We ran MACE-MPA-0 (machine-learned potential) on body-centered cubic palladium and found that its cell volume (2 atoms) is 31.61 Å³.
We ran r2SCAN on MgSnO3 (Pnma) and found that its unit cell volume is 219.7 Å³, its number of atoms in the cell is 20 and its volume per atom is 10.99 Å³.